[r2SCAN] 1T-ZrS2 (space group P-3m1): total spin moment = 0.00 μB per formula unit